Computed values

At the DFT-r2SCAN level, SrZn2GaSi in I4mm shows an electric field gradient V$_{zz}$ at Sr of 2.31 ×10²¹ V/m², an EFG asymmetry (Sr) of 0.00, an absolute value of the nuclear quadrupole coupling constant of strontium of 17.0 MHz, a highest NQR transition frequency for Sr of 2.83 MHz, an electric field gradient V$_{zz}$ at Zn of -3.61 ×10²¹ V/m² and an EFG asymmetry (Zn) of 0.26. According to r2SCAN+U, Y$_2$NiPdO$_6$ in No. 14 has an rms displacement u$_{rms}$ of Y along [100] at T = 298 K of 0.069 angstrom, an rms displacement of Y along the b axis at 298 K of 0.061 angstrom, a u$_{rms}$ of Y along c at 298 K of 0.071 angstrom, an rms displacement u$_{rms}$ of Ni along [100] at T = 298 K of 0.065 angstrom, an rms displacement of Ni along the b axis at 298 K of 0.064 angstrom and a u$_{rms}$ of Ni along c at 298 K of 0.062 angstrom. At the r2SCAN with HSE06 band edges level, a Hf vacancy defect (Vac$_{Hf}$) in CaHfTi$_2$O$_7$ in No. 2 (most favourable growth environment for this defect, position 2i, (x, y, z) = (0.25, 1.0, 0.48)) shows a formation energy at the VBM for charge state +3 of 1.84 eV, a formation energy at the VBM for charge state +1 of 3.92 eV, a formation energy at the VBM for charge state 0 of 5.44 eV, a formation energy at the VBM for charge state -1 of 7.71 eV and a formation energy at the VBM for charge state -2 of 9.94 eV. At the WC level, ilmenite-type ZnSnO3 in R-3 (+2.4% uniaxial strain along [0001]) shows a wavenumber of the lowest-lying optical phonon at the Brillouin zone centre (negative if imaginary) of 108.4 1/cm. According to r2SCAN+U, K11Co13O24 in P1 has a heat of formation of -1.37 eV per atom. At the r2SCAN+SOC level, Li2UO4 in Pnma shows a valence-band spin-splitting energy of 0.00 meV, a linear-in-k valence-band spin-splitting parameter of 0.00 eV Å, a CB spin splitting of 0.00 meV and a spin-splitting strength α in the conduction band of 0.00 eV Å. At the DFT-r2SCAN level, La2Rh3ZnSn4 in P-4m2 shows an electronic density of states at the Fermi level N(E$_F$) of 0.58 per eV per atom. According to HSE06+SOC, Sr$_2$ZnAsP in No. 36 has an undoped Seebeck coefficient at 900 K of -288 μV K⁻¹. At the r2SCAN with HSE06 band edges level, H in an interstitial position (H$_{i}$) in MgHgZn$_2$S$_4$ in No. 121 (under the most favorable growth conditions for the defect) (remark: further charges may be stable) shows a formation energy at the VBM for charge state +1 of -0.07 eV and a formation energy at the VBM for charge state -1 of 4.41 eV. According to r2SCAN+rVV10, Tl$_3$Mn$_2$Se$_4$ in No. 15 has a Bader partial charge averaged over Tl sites of 0.55 e, a Bader partial charge averaged over Mn sites of 1.07 e and a Bader partial charge averaged over Se sites of -0.95 e. At the DFT-HSE06 level, an O vacancy defect (Vac$_{O}$) in a-Y$_{40}$O$_{60}$ (at.%) (remark: this method missed its lab check; a learned potential made the glass) shows a standard deviation of the site distribution of vertical levels for the +1 to +2 transition, referenced to the valence band top of 0.42 eV. At the r2SCAN+rVV10 level, Ba$_2$AgP in No. 166 shows a m*$_{DOS}$ (electrons) of 0.83 m0, a 300 K effective density of conduction-band states N$_C$ of 1.9e+19 cm^-3, an energy of the next conduction band above the lowest one of 0.83 eV, a hole mass of 1.6 m0, a density-of-states mass m$_d$* for holes of 4.6 m0 and a valence-band effective DOS at 300 K of 2.5e+20 cm^-3. According to DFT-r2SCAN, TiCoNiSn in No. 216 has a Co spin moment magnitude (with SOC) of 1.45 Bohr magnetons. At the DFT-r2SCAN level, EuAl2Si2O8 in P-3 shows a hull distance of 0.0 meV/atom, a cohesive energy of 6.42 eV per atom and a density of 3.64 g/cc. According to DFT-r2SCAN, Cs2YF5 in P4/mmm has a hull distance of 58 meV/atom, a cohesive energy of 4.91 eV per atom and a density of 3.70 g/cc. At the DFT-HSE06 level, CrAsS4 in C2/m shows a calculated direct gap E$_g$^dir of 0.63 eV. At the r2SCANh level, CaY$_2$ReIrH$_{12}$ in No. 160 shows a heat of formation of -0.63 eV per atom. At the DFT-HSE06 level, a native Bi interstitial (Bi$_{i}$) in SrMg$_2$Bi$_2$ in No. 164 (remark: further charges may be stable) shows a triple donor level (2+/3+) above E$_v$ of 0.22 eV, a triple donor level (2+/3+) below E$_c$ of 0.91 eV, a double donor level (+/2+) above E$_v$ of 0.34 eV, a double donor level (+/2+) below E$_c$ of 0.78 eV, a transition level (-/+) above E$_v$ of 0.74 eV and a transition level (-/+) below E$_c$ of 0.39 eV. According to r2SCAN+SOC, p-type transport in InPSeS$_3$ in No. 1 has a thermopower at 300 K for a doping level of 1e+18 cm⁻³ of 476 μV K⁻¹, a thermopower at 300 K for a doping level of 1e+19 cm⁻³ of 282 μV K⁻¹, a thermopower at 300 K for a doping level of 1e+20 cm⁻³ of 121 μV K⁻¹ and a thermopower at 300 K for a doping level of 1e+21 cm⁻³ of 75 μV K⁻¹. According to r2SCAN+D4, CsMnBr$_3$ in No. 194 (remark: in its own antiferromagnetic order) has a magnetic moment of 0.00 μB/atom. According to r2SCAN+rVV10, KNa4Cl5 in R-3m has a magnetic moment of 0.00 μB/atom. According to DFT-HSE06, Mg$_6$TiO$_8$ in No. 225 has a calculated energy band gap of 5.46 eV. According to DFT-r2SCAN, Ru$_2$AlSi in No. 123 has an electric field gradient V$_{zz}$ at Ru of -0.29 ×10²¹ V/m², an EFG asymmetry (Ru) of 0.00, an absolute value of the nuclear quadrupole coupling constant of ruthenium of 3.26 MHz, a highest NQR transition frequency for Ru of 0.978 MHz, an electric field gradient V$_{zz}$ at Al of 0.65 ×10²¹ V/m² and an EFG asymmetry (Al) of 0.00. According to r2SCAN+rVV10, Cs$_2$PbBi$_2$(031) surface in No. 72 (remark: may be polar) has a γ$_{surf}$ of 0.24 J/m^2. According to DFT-r2SCAN, infinite-layer SrCuO$_2$ ((001)-plane biaxial strain: -0.8%) has a cell volume per atom of 13.0 Å³/atom. According to DFT-r2SCAN, Pt$_2$PdAl in No. 69 has a (ρλ)_max (worst transport axis) of 13.7 ×10⁻¹⁶ Ω m². At the DFT-r2SCAN level, La$_2$AlN$_3$(023) surface in No. 15 shows a γ$_{surf}$ of 1.22 J/m^2. At the r2SCAN+rVV10 level, NaHgCl3 in Pnma shows a magnetic moment of 0.00 μB/atom. At the r2SCAN+rVV10 shifted to the HSE06 gap level, C12H8AgN3O3S in P-1 shows a 589 nm refractive index along an indicatrix axis inclined at 38° to a of 1.69, a refractive index at 589 nm at 20° to the c axis of 2.05 and a 589 nm refractive index along an indicatrix axis inclined at 52° to a of 2.26. At the DFT-r2SCAN level, BaAg6Ga2 in P4/mmm shows a bulk modulus K of 67 GPa. According to r2SCAN+rVV10, FeOCl in No. 59 has a cohesive energy (E$_c$) of 4.50 eV per atom. According to DFT-r2SCAN, MoSi$_{62}$N in No. 160 has a heat of formation of 0.04 eV per atom.